{"formula": "Ba2HfO4", "sg": "I4/mmm, #139", "case": "Ba interstitial", "xc": "r²SCAN with HSE06 band edges", "number of unpaired electrons (q = +2)": 0.00, "number of unpaired electrons (q = +1)": 1, "number of unpaired electrons (q = 0)": 0.00}
{"formula": "ordered In0.2Al0.8Sb", "sg": "Imm2, #44", "case": "antisite Sb on the In sublattice", "xc": "r²SCAN+rVV10 with HSE06 band edges", "number of unpaired electrons (q = +2)": 0.00, "number of unpaired electrons (q = +1)": 1, "number of unpaired electrons (q = 0)": 0.00, "number of unpaired electrons (q = -1)": 1, "number of unpaired electrons (q = -2)": 0.00}
{"formula": "La3BO3N2", "sg": "Pnma, #62", "case": "antisite N on the O sublattice, multiplicity 4, Wyckoff letter c, fractional position 0.4, 0.25, 0.42", "xc": "r²SCAN with HSE06 band edges", "number of unpaired electrons (q = 0)": 1, "number of unpaired electrons (q = -1)": 0.00}
{"formula": "InSiSe3", "sg": "P-31m, #162", "case": "F atom occupying a Se lattice site", "xc": "r²SCAN+rVV10 with HSE06 band edges", "number of unpaired electrons (q = +1)": 0.00, "number of unpaired electrons (q = 0)": 1, "number of unpaired electrons (q = -1)": 0.00}